Simulation summary

r2SCAN meta-GGA predicts that Cs₂I₅Sb (P4/mmm, no. 123) has a unit-cell volume (Z = 1) of 427.9 Å³.

r2SCAN meta-GGA gives GeMn₂Pd₃ (C2/m, no. 12) a unit-cell volume (24 atoms) of 355.7 Å³.

r2SCAN+rVV10 predicts that manganese monoxide (I4̄m2, no. 119) has a unit-cell volume (Z = 2) of 50.40 Å³ and a volume per atom of 12.60 Å³.

PET-MAD-S 1.6 (machine-learned potential) gives HfSi₂Zr (P2₁/m, no. 11) a unit-cell volume (8 atoms) of 138.5 Å³ and a volume per atom of 17.31 Å³.

DFT (PBEsol) predicts that pyrochlore Lu2Hf2O7 (Fd-3m) has a unit-cell volume of 1078 Å³, a number of formula units Z of 8 and a volume per atom of 12.25 Å³.

HSE06 hybrid DFT gives CrMo₇W (Fmm2, no. 42) a unit-cell volume of 541.0 Å³ and a number of atoms in the cell of 36.

r2SCAN meta-GGA predicts that Ba₉O₃₀Sn₁₁ (P1, no. 1) has a unit-cell volume (50 atoms) of 704.5 Å³ and a volume per atom of 14.09 Å³.

DFT (PBEsol) predicts that FeO (Fm-3m) has a unit-cell volume of 76.70 Å³ and a number of atoms in the cell of 8.

r2SCAN+rVV10 gives Bi₅Cd₂Ga (Cm, no. 8) a unit-cell volume (16 atoms) of 469.4 Å³.

vdW-DF-cx predicts that Cd₂Mg₃Te₆Zn (P1, no. 1) has a unit-cell volume of 403.3 Å³ and a number of atoms in the cell of 12.

DFT (PBEsol) gives Cu₃Pd (Pmmm, no. 47) a unit-cell volume (Z = 1) of 48.89 Å³ and a volume per atom of 12.22 Å³.

DFT (PBEsol) predicts that CoNi₅ (P4/mmm, no. 123) has a unit-cell volume of 62.31 Å³ and a number of atoms in the cell of 6.

PET-MAD-S 1.6 (machine-learned potential) predicts that AsS₂Y₃ (P3̄m1, no. 164) has a unit-cell volume of 133.5 Å³ and a number of atoms in the cell of 6.

PET-OMat-S (machine-learned potential) gives AlMnNiPd (P4mm, no. 99) a unit-cell volume (Z = 1) of 53.81 Å³.

DFT (PBEsol) gives B₁₂FeRu₅ (P6̄2m, no. 189) a unit-cell volume (18 atoms) of 153.9 Å³.

rev-vdW-DF2 predicts that AlBaGe (P6̄m2, no. 187) has a unit-cell volume of 84.18 Å³ and a number of formula units Z of 1.

HSEsol gives Bi₆O₈S (R3̄, no. 148) a unit-cell volume (hexagonal axes) of 814.0 Å³, a number of formula units Z of 3 and a volume per atom of 18.09 Å³.

r2SCAN meta-GGA predicts that Ca3(PO4)2 (R-3) has a unit-cell volume (hexagonal axes) of 444.2 Å³ and a number of formula units Z of 3.

r2SCAN meta-GGA predicts that AgCl₆Rb₂Rh (P3̄m1, no. 164) has a unit-cell volume (Z = 1) of 282.5 Å³.

r2SCAN meta-GGA predicts that Ga₂GeMn₂ (P3̄m1, no. 164) (remark: doubtful) has a unit-cell volume (Z = 1) of 76.25 Å³.

DFT-LDA predicts that rock-salt YP (Fm-3m) has a unit-cell volume of 171.3 Å³, a number of formula units Z of 4 and a volume per atom of 21.42 Å³.

DFT (PBE) gives B₂NiSc (Pnma, no. 62) a unit-cell volume of 165.1 Å³ and a number of atoms in the cell of 16.

r2SCAN+rVV10 predicts that BaBi₂Pd (Cmcm, no. 63) has a unit-cell volume (16 atoms) of 488.5 Å³ and a volume per atom of 30.53 Å³.

DFT (PBEsol) gives wurtzite zinc sulphide (P6₃mc, no. 186) a unit-cell volume of 76.98 Å³ and a number of atoms in the cell of 4.